Formula, System, Functional, Unpaired electrons (charge -4), Unpaired electrons (charge -5)
hexagonal perovskite MgBa₃Sb₂O₉, vacancy on the antimony sublattice (VSb), r²SCAN with HSE06 band edges, 1, 0.00